First-principles data

[PET-MAD-S 1.6 (machine-learned potential)] Ti3Mo [I4/mmm]: relative energy vs. the Immm polymorph = 144.4 meV atom⁻¹